Within r²SCAN + spin-orbit coupling, SrCaSi (#62) (remark: The undoped crystal's own electrons and holes change the coefficient by 10 μV/K or more up to 10¹⁸ per cm³ at 600 K and up to 10¹⁹ at 900 K, and the second set's often at heavier doping and lower temperature too. Those values, of which some even have their sign reversed, hang on the gap, and on giving electrons and holes the same relaxation time. r2SCAN usually makes a gap too narrow) is found to have an electrical conductivity per relaxation time σ/τ of the undoped material at 600 K of 0.0096 ×10¹⁸ per Ω m s and an electrical conductivity per relaxation time σ/τ of the undoped material at 900 K of 0.16 ×10¹⁸ per Ω m s. SrNi2P3 (#14) was studied in r²SCAN + spin-orbit coupling, where its r2SCAN band gap with spin-orbit coupling equals 0.07 eV. Within PET-OMAD-S (machine-learned potential), VW2CN2 (Amm2) is found to have a cell volume per atom of 9.6 A^3/atom. Within r²SCAN, Mg2InGe (#11) is found to have a d_NN(Mg–Ge) of 2.80 Å and a d_NN(In–Ge) of 2.85 Å. PbHg2S2I2 (P4/mbm) was studied in r²SCAN+rVV10, where its electron effective mass in the ab plane equals 0.28 m_0 and its m_e*[001] equals 0.43 m_0. Within r²SCAN, Ba2SrTaO6 (#14) is found to have a single-crystal elastic constant C46 of 8.1 GPa. Pt2AuGe4 (#166) was studied in r²SCAN, where its Bader volume averaged over Pt sites equals 21.0 Å3, its Bader volume averaged over Au sites equals 22.6 Å3 and its Bader volume averaged over Ge sites equals 16.1 Å3. LaMo2O7F (#13) was studied in r²SCAN, where its electron DOS mass m_de equals 6.0 m_0, its effective density of states in the conduction band at 300 K equals 3.7e+20 per cm³, its E_CB2 − E_CB1 equals 0.10 eV, its hole effective mass equals 2.1 m_0, its m_dh* equals 5.2 m_0 and its N_V (300 K) equals 3e+20 per cm³. Within r²SCAN+rVV10, C8H12Br2Se (#15) is found to have a pressure derivative of the band gap of -130 meV/GPa, a calculated ∂E_g/∂(ln V) of 1.65 eV, a calculated derivative of the smallest direct gap with respect to ln V of 1.64 eV and a modulus of hydrostatic compression of 12.7 GPa. Within r²SCAN, Hf3Rh2Pd (#123) is found to have an EFG tensor eigenvalue V_zz for Rh of -1.14 ×10²¹ V/m², an electric field gradient asymmetry η at the rhodium nucleus of 0.00, an EFG tensor eigenvalue V_zz for Pd of 1.03 ×10²¹ V/m², an electric field gradient asymmetry η at the palladium nucleus of 0.00, an unsigned quadrupole coupling constant (QCC) of Pd of 16.5 MHz and a maximum palladium nuclear quadrupole resonance (NQR) frequency of 4.95 MHz. Within r²SCAN + spin-orbit coupling, Y2GeO4(CO3) (P-1) is found to have a r2SCAN band gap with spin-orbit coupling of 5.02 eV. amorphous Te39.2As39Ge17Se4.8 was studied in a learned potential, where its mass per unit volume equals 5.028 g/cm³, its number of atoms per unit volume equals 31.752 atoms/nm³ and its mean coordination number ⟨r⟩ equals 2.784. In experiments on SiO2 (phase not stated), the mean surface energy is 0.307 J/m² (silica). The (110) surface of SiO2 (Pm-3m) was studied in r²SCAN, where its surface formation energy equals 0.81 J/m2. Within r²SCAN, Mg3Pd2Zn9 (Immm) is found to have an ε_1 at 633 nm of -19 and an absorptive part ε_2 of the complex permittivity for 633 nm light of 20. Within r²SCAN, LaOH (F-43m) (remark: doubtful) is found to have a hole effective mass m_h* harmonically averaged over directions of 1.425 m_0. Within r²SCAN, TaPt8Al2 (#12) is found to have a bare Drude plasma energy of 3.04 eV, a minimum unscreened plasma energy over polarizations of 2.52 eV, an α_s (opaque sample) of 42 %, a daylight transmittance of a 10 nm film of 17 %, a spectral width of the hyperbolic regime of 0.00 eV and an interband ε_2 averaged over 800–2500 nm of 41. TiV2C3 (#164) was studied in r²SCAN, where its ΔE_f equals -0.69 eV per atom. Within r²SCAN+SOC, the point defect Cd_Ta in L12 TaRh3 (1 of 8 replaced) (remark: doubtful) is found to have an energy of substitution of 2.52 eV. P-type carriers in orthorhombic BaSi2 was studied in HSE06 + spin-orbit coupling, where its Seebeck coefficient α for a doping density of 1e+18/cm³ at 300 K equals 476 uV/K, its Seebeck coefficient α for a doping density of 1e+19/cm³ at 300 K equals 282 uV/K, its Seebeck coefficient α for a doping density of 1e+20/cm³ at 300 K equals 117 uV/K and its Seebeck coefficient α for a doping density of 1e+21/cm³ at 300 K equals 49 uV/K. Within r²SCAN+rVV10, KAgLa2Br8 (#10) is found to have an electron DOS mass m_de of 10 m_0, an effective density of states in the conduction band at 300 K of 8.3e+20 per cm³, an E_CB2 − E_CB1 of 0.08 eV, a hole effective mass of 2.3 m_0, a m_dh* of 5.3 m_0 and a N_V (300 K) of 3.1e+20 per cm³. The (0001) surface plane of hcp Co (film 13.9 angstroms in thickness) was studied in LDA, where its magnetic moment equals 1.57 Bohr magnetons per atom. Within r²SCAN, MnFe8 (#139) is found to have a μ_Mn of -3.56 Bohr magnetons. Within r²SCAN, Ca2Cu2Zn3 (#12) is found to have a Ca 3d contribution to N(E_F) in states per eV per Ca atom of 0.57, a Cu 3d contribution to N(E_F) in states per eV per Cu atom of 0.068 and a Zn 3d contribution to N(E_F) in states per eV per Zn atom of 0.008. Within r²SCAN shifted to the HSE06 gap, NaCuHfS3 (P21/m) is found to have a calculated absorption onset relative to the band gap of 0.96 eV, a direct absorption edge (α = 10 μm⁻¹) of 3.17 eV, a direct contribution to the absorption coefficient at 589 nm of 0.81 per μm and a maximum theoretical PV efficiency for a 0.5-micrometer-thick absorber (direct absorption only) of 14.8 %.